{"formula": "InVF3", "sg": "C2/m", "xc": "r²SCAN with spin–orbit coupling", "orbital moments (spins along b, V) [μB]": -0.025}
{"formula": "AgNiTiS3", "sg": "P21/m", "xc": "r²SCAN with spin–orbit coupling", "orbital moments (spins along b, Ag) [μB]": 0.003, "orbital moments (spins along b, Ni) [μB]": 0.049, "orbital moments (spins along b, Ti) [μB]": -0.005}
{"formula": "ScFe2Ge2", "sg": "I4/mmm", "xc": "r²SCAN with spin–orbit coupling", "orbital moments (spins along c, Sc) [μB]": 0.000}
{"formula": "TiV2Ga", "sg": "P42/mmc", "xc": "r²SCAN with spin–orbit coupling", "orbital moments (spins along c, V) [μB]": -0.019, "orbital moments (spins along a, V) [μB]": -0.018}
{"formula": "CoNi2Pt", "sg": "P4/mmm", "xc": "r²SCAN with spin–orbit coupling", "orbital moments (spins along c, Co) [μB]": 0.074, "orbital moments (spins along c, Ni) [μB]": 0.051, "orbital moments (spins along c, Pt) [μB]": 0.090, "orbital moments (spins along a, Co) [μB]": 0.093, "orbital moments (spins along a, Pt) [μB]": 0.100}
{"formula": "wolframite-type MnReO4", "sg": "P2/c", "xc": "r²SCAN with spin–orbit coupling", "orbital moments (spins along [0.40 0.40 1], Mn) [μB]": -0.005, "orbital moments (spins along [0.40 0.40 1], Re) [μB]": -0.118, "orbital moments (spins along [−0.51 1 −0.33], Mn) [μB]": 0.003, "orbital moments (spins along [−0.51 1 −0.33], Re) [μB]": -0.114}
{"formula": "Co5Ni", "sg": "Cmmm", "xc": "r²SCAN with spin–orbit coupling", "orbital moments (spins along a, Ni) [μB]": 0.037}
{"formula": "Co2Ni7", "sg": "P-31m", "xc": "r²SCAN with spin–orbit coupling", "orbital moments (spins along c, Co) [μB]": 0.066, "orbital moments (spins along [1 −1 0], Co) [μB]": 0.074}
{"formula": "LaMn2Ir3", "sg": "P6/mmm", "xc": "r²SCAN with spin–orbit coupling", "orbital moments (spins along c, Mn) [μB]": 0.023, "orbital moments (spins along a, La) [μB]": 0.001, "orbital moments (spins along a, Mn) [μB]": 0.051}
{"formula": "MnTaO4", "sg": "C2/m", "xc": "r²SCAN with spin–orbit coupling", "orbital moments (spins along b, Mn) [μB]": -0.025}
{"formula": "ZrTiMn2", "sg": "P4/mmm", "xc": "r²SCAN with spin–orbit coupling", "orbital moments (spins along c, Ti) [μB]": -0.009}
{"formula": "inverse Heusler Fe2NiAl", "xc": "r²SCAN with spin–orbit coupling", "orbital moments (spins along a, Ni) [μB]": 0.030}